Simulation summary

TlCuHfS3 (Cmcm)
functional: r²SCAN
density ρ: 7.00 g/cm³
signed distance to the hull of all other phases (positive above): -66 meV/atom
atomization energy per atom: 4.70 eV per atom

BaLaIn4 (Pmma)
functional: r²SCAN
density ρ: 6.68 g/cm³
signed distance to the hull of all other phases (positive above): 45 meV/atom
atomization energy per atom: 3.21 eV per atom
DOS at the Fermi level: 0.45 per eV per atom

YThFe4Ge2Si2 (P4/mmm)
functional: r²SCAN
density ρ: 7.38 g/cm³
atomization energy per atom: 5.08 eV per atom
DOS at the Fermi level: 0.258 per eV per atom

Ca5GeAs2 (Ama2)
functional: r2SCAN+rVV10
density ρ: 3.28 g/cm³
signed distance to the hull of all other phases (positive above): 15 meV/atom
atomization energy per atom: 3.78 eV per atom
DOS at the Fermi level: 0.04 per eV per atom

ZnMoCl4 (C2/c)
functional: r2SCAN+U+rVV10
density ρ: 3.36 g/cm³
signed distance to the hull of all other phases (positive above): 108 meV/atom

NaCl-type calcium selenide, uniaxial strain ε = +0.75% along [001]
functional: PBEsol
density ρ: 3.894 g/cm³
average nearest-neighbour interatomic distance: 2.931 Å
minimum first-shell distance around Ca: 2.931 Å
distance from Ca to its farthest first-shell neighbor: 2.956 Å
mean lateral strain ε_lat: -0.103 %
experiment: unstrained CaSe (Fm-3m): density = 3.8 g/cm³

Cs3Cd2I2Br5 (I4/mmm)
functional: r2SCAN+rVV10
density ρ: 4.72 g/cm³
signed distance to the hull of all other phases (positive above): 3 meV/atom
atomization energy per atom: 2.78 eV per atom

Mn(OH)3 (P63)
functional: r2SCAN+rVV10
density ρ: 3.43 g/cm³
signed distance to the hull of all other phases (positive above): 28 meV/atom
atomization energy per atom: 4.15 eV per atom
DOS at the Fermi level: 0.06 per eV per atom

LiMnFeO3 (C2221)
functional: r2SCAN+U
density ρ: 3.90 g/cm³
signed distance to the hull of all other phases (positive above): 20 meV/atom

NaCdSb (Pnma)
functional: r²SCAN
density ρ: 5.29 g/cm³
atomization energy per atom: 2.01 eV per atom

MnGeTe2 (Pm)
functional: r2SCAN+rVV10
density ρ: 6.27 g/cm³
atomization energy per atom: 3.41 eV per atom

Pb2CuF6 (P21)
functional: r²SCAN
density ρ: 6.86 g/cm³
signed distance to the hull of all other phases (positive above): 22 meV/atom
atomization energy per atom: 3.94 eV per atom